DFT results

Cs4YbSn3Se9 in R3, no. 146 by r2SCAN+rVV10 => E_above_hull 0.0 meV per atom, cohesive energy Ec 3.51 eV/atom, theoretical density 5.16 g/cc, E_form (SOC) -1.148 eV/atom
RbAgCuCl5 in C2/c, no. 15 by r2SCAN+U+rVV10 => E_above_hull 87 meV per atom, theoretical density 3.48 g/cc
CsAg2InBr6 in R3, no. 146 by r2SCAN+rVV10 => E_above_hull 71 meV per atom, cohesive energy Ec 2.82 eV/atom, theoretical density 5.08 g/cc
Ca4AsS2Cl in I4/mmm, no. 139 by r2SCAN => E_above_hull 20 meV per atom, cohesive energy Ec 4.49 eV/atom, theoretical density 2.85 g/cc
CsAgBaBr4 in P2_1/m, no. 11 by r2SCAN+rVV10 => E_above_hull 38 meV per atom, cohesive energy Ec 3.50 eV/atom, theoretical density 4.64 g/cc
Na8OBr3Cl3 in R-3m, no. 166 by r2SCAN+rVV10 => E_above_hull 40 meV per atom, cohesive energy Ec 3.18 eV/atom, theoretical density 2.49 g/cc
Tl3CeAc2Te6 in C2/m, no. 12 by r2SCAN+rVV10 => E_above_hull 20 meV per atom, cohesive energy Ec 4.14 eV/atom, theoretical density 7.05 g/cc, E_form (SOC) -1.258 eV/atom
K2Hf(BO3)2 in R-3m, no. 166 by r2SCAN => E_above_hull 0.0 meV per atom, cohesive energy Ec 6.28 eV/atom, theoretical density 4.44 g/cc, E_form (SOC) -2.870 eV/atom
Tl4VCl7 in C2/m, no. 12 by r2SCAN+U+rVV10 => E_above_hull 40 meV per atom, theoretical density 5.42 g/cc, E_form (SOC) -1.196 eV/atom
Ca3SiN3H in C2/c, no. 15 by r2SCAN => E_above_hull 0.0 meV per atom, cohesive energy Ec 4.70 eV/atom, theoretical density 2.86 g/cc
NaYTe2 in R-3m, no. 166 by r2SCAN+rVV10 => E_above_hull 0.0 meV per atom, cohesive energy Ec 4.20 eV/atom, theoretical density 4.89 g/cc, E_form (SOC) -1.569 eV/atom
CsCoTiSe3 in P2_1/m, no. 11 by r2SCAN+rVV10 => E_above_hull 9 meV per atom, cohesive energy Ec 4.26 eV/atom, theoretical density 5.22 g/cc
C26H29HgNO3 in P1, no. 1 by r2SCAN+rVV10 => E_above_hull 208 meV per atom, cohesive energy Ec 4.79 eV/atom, theoretical density 1.88 g/cc, E_form (SOC) -0.086 eV/atom
BaCoF4 in Cc by r2SCAN+U => E_above_hull 2 meV per atom, theoretical density 5.04 g/cc; vs lab value: BaCoF4 (Cmc21): density = 4.98 g/cm³ (single crystal)
BaEuCl2F2 in P4mm, no. 99 by r2SCAN => E_above_hull 18 meV per atom, cohesive energy Ec 4.98 eV/atom, theoretical density 5.14 g/cc
Pa3PuN7 in Cmcm by r2SCAN => E_above_hull 36 meV per atom, cohesive energy Ec 6.78 eV/atom, theoretical density 11.12 g/cc, E_form (SOC) -1.766 eV/atom